RbV5Se8 in C2/m by r2SCAN -> heat of formation -1.1 eV/atom